Calculations on CeHf7O16 (P1) with r²SCAN yield a largest longitudinal e of 1.77 C/m², a largest longitudinal d of 4.8 pC/N, a largest shear d of 7.6 pC/N, a size of hydrostatic d of 7.8 pC/N, a largest longitudinal g of 21.4 mV m/N and a largest thickness coupling k2 of 4.1 %.

Calculations on BiGa3(BO3)4 (R32) with r²SCAN yield a largest longitudinal e of 0.41 C/m², a largest longitudinal d of 3.1 pC/N, a largest shear d of 7.1 pC/N, a size of hydrostatic d of 0.0 pC/N, a largest longitudinal g of 27.4 mV m/N and a largest thickness coupling k2 of 0.4 %.

Calculations on CdZn3O4 (P3m1) with r²SCAN yield a largest longitudinal e of 1.14 C/m², a largest longitudinal d of 12.9 pC/N, a largest shear d of 28.2 pC/N, a size of hydrostatic d of 0.9 pC/N, a largest longitudinal g of 117 mV m/N and a largest thickness coupling k2 of 6.0 %.

With r2SCAN+rVV10 and r2SCAN, we obtain for Ag3InGa2Se6 (I-4) a largest longitudinal e of 0.30 C/m², a size of hydrostatic d of 0.0 pC/N, a largest thickness coupling k2 of 1.1 % and a largest clamped film e31f of 0.42 C/m².

Calculations on Ag3VTe4 (P-43m) with r2SCAN+rVV10 and r2SCAN yield a largest longitudinal e of 0.20 C/m², a largest longitudinal d of 16.6 pC/N, a largest shear d of 28.7 pC/N, a size of hydrostatic d of 0.0 pC/N, a largest longitudinal g of 190 mV m/N and a largest thickness coupling k2 of 1.7 %.

Calculations on AlSiP (P3m1) with r²SCAN yield a largest longitudinal e of 0.04 C/m², a largest longitudinal d of 0.3 pC/N, a largest shear d of 0.4 pC/N, a size of hydrostatic d of 0.0 pC/N, a largest longitudinal g of 2.9 mV m/N and a largest thickness coupling k2 of 0.0 %.

Calculations on thiogallate-type CdAl2S4 with r²SCAN yield a largest longitudinal e of 0.31 C/m², a largest longitudinal d of 4.9 pC/N, a largest shear d of 10.2 pC/N, a size of hydrostatic d of 0.0 pC/N, a largest longitudinal g of 70.9 mV m/N and a largest thickness coupling k2 of 1.6 %.

Calculations on RbCO2N5 (Cc) with r²SCAN yield a largest longitudinal e of 0.07 C/m², a size of hydrostatic d of 0.8 pC/N, a largest thickness coupling k2 of 0.4 %, a largest clamped film e31f of 0.08 C/m² and a largest harvesting figure of 0.19 GPa.

With r²SCAN, we obtain for Ca2TaN3 (Cmc21) a largest longitudinal e of 1.65 C/m², a largest longitudinal d of 38.6 pC/N, a largest shear d of 41.6 pC/N, a size of hydrostatic d of 14.9 pC/N, a largest longitudinal g of 207 mV m/N and a largest thickness coupling k2 of 20.9 %.

Calculations on Mg2Sn3O8 (P63mc) with r²SCAN yield a largest longitudinal e of 0.60 C/m², a largest longitudinal d of 5.6 pC/N, a largest shear d of 5.1 pC/N, a size of hydrostatic d of 3.0 pC/N, a largest longitudinal g of 71.4 mV m/N and a largest thickness coupling k2 of 3.2 %.

Calculations on SrMnTeO6 (P312) with r2SCAN+U and HSE06 yield a largest longitudinal e of 0.29 C/m², a largest longitudinal d of 2.5 pC/N, a largest shear d of 5.5 pC/N, a size of hydrostatic d of 0.0 pC/N, a largest longitudinal g of 23.9 mV m/N and a largest thickness coupling k2 of 0.3 %.

With r2SCAN+U and HSE06, we obtain for ScZrMoO6 (P42nm) a largest longitudinal e of 0.22 C/m², a largest longitudinal d of 1.1 pC/N, a largest shear d of 1.4 pC/N, a size of hydrostatic d of 0.2 pC/N, a largest longitudinal g of 3.3 mV m/N and a largest thickness coupling k2 of 0.0 %.

Calculations on huntite-type YGa3(BO3)4 (R32) with r²SCAN yield a largest longitudinal e of 0.94 C/m², a largest longitudinal d of 7.5 pC/N, a largest shear d of 16.8 pC/N, a size of hydrostatic d of 0.0 pC/N, a largest longitudinal g of 65.1 mV m/N and a largest thickness coupling k2 of 2.4 %.

With r²SCAN, we obtain for Pb3Zn3(TeO6)(PO4)2 (P321) a largest longitudinal e of 0.47 C/m², a largest longitudinal d of 7.4 pC/N, a largest shear d of 16.5 pC/N, a size of hydrostatic d of 0.0 pC/N, a largest longitudinal g of 36.1 mV m/N and a largest thickness coupling k2 of 0.9 %.

With r2SCAN+rVV10 and r2SCAN, we obtain for Cd3BeTe4 (I-42m) a largest longitudinal e of 0.08 C/m², a largest longitudinal d of 1.7 pC/N, a largest shear d of 3.6 pC/N, a size of hydrostatic d of 0.0 pC/N, a largest longitudinal g of 18.6 mV m/N and a largest thickness coupling k2 of 0.1 %.

Calculations on ZnIn3AsTe4 (P1) with r2SCAN+rVV10 and r2SCAN yield a largest longitudinal e of 0.18 C/m², a largest longitudinal d of 3.1 pC/N, a largest shear d of 4.9 pC/N, a size of hydrostatic d of 1.2 pC/N, a largest longitudinal g of 28.7 mV m/N and a largest thickness coupling k2 of 0.4 %.

With r2SCAN+rVV10 and r2SCAN, we obtain for POF (P21) a largest longitudinal e of 0.14 C/m², a largest longitudinal d of 12.0 pC/N, a largest shear d of 25.8 pC/N, a size of hydrostatic d of 0.4 pC/N, a largest longitudinal g of 285 mV m/N and a largest thickness coupling k2 of 2.5 %.

Calculations on PS3F (Pc) with r2SCAN+rVV10 and r2SCAN yield a largest longitudinal e of 0.18 C/m², a size of hydrostatic d of 8.6 pC/N, a largest thickness coupling k2 of 3.6 %, a largest shear thickness coupling k2 of 5.2 %, a largest clamped film e31f of 0.14 C/m² and a largest harvesting figure of 0.51 GPa.

With r2SCAN+rVV10 and r2SCAN, we obtain for ZnAl2TeSe3 (P1) a largest longitudinal e of 0.16 C/m², a largest longitudinal d of 2.0 pC/N, a largest shear d of 3.2 pC/N, a size of hydrostatic d of 0.6 pC/N, a largest longitudinal g of 25.9 mV m/N and a largest thickness coupling k2 of 0.3 %.

With r²SCAN, we obtain for AgInGeS4 (I-4) a largest longitudinal e of 0.26 C/m², a largest longitudinal d of 5.2 pC/N, a largest shear d of 9.6 pC/N, a size of hydrostatic d of 0.0 pC/N, a largest longitudinal g of 63.2 mV m/N and a largest thickness coupling k2 of 1.2 %.

With r²SCAN, we obtain for Ba3Ta6Si4O26 (P-62m) a largest longitudinal e of 0.56 C/m², a largest longitudinal d of 3.3 pC/N, a largest shear d of 6.6 pC/N, a size of hydrostatic d of 0.0 pC/N, a largest longitudinal g of 17.8 mV m/N and a largest thickness coupling k2 of 0.7 %.

Calculations on BaZnF4 (Cmc21) with r²SCAN yield a largest longitudinal e of 0.68 C/m², a largest longitudinal d of 12.5 pC/N, a largest shear d of 23.7 pC/N, a size of hydrostatic d of 7.6 pC/N, a largest longitudinal g of 132 mV m/N and a largest thickness coupling k2 of 5.9 %.

Calculations on CdAs2 (I4122) with r2SCAN+rVV10 and r2SCAN yield a largest longitudinal e of 0.00 C/m², a largest longitudinal d of 0.0 pC/N, a largest shear d of 5.8 pC/N, a size of hydrostatic d of 0.0 pC/N, a largest longitudinal g of 0.0 mV m/N and a largest thickness coupling k2 of 0.0 %.

With r2SCAN+U and HSE06, we obtain for NiAlCrO4 (P4122) a largest longitudinal e of 0.00 C/m², a largest longitudinal d of 0.0 pC/N, a largest shear d of 0.2 pC/N, a size of hydrostatic d of 0.0 pC/N, a largest longitudinal g of 0.0 mV m/N and a largest thickness coupling k2 of 0.0 %.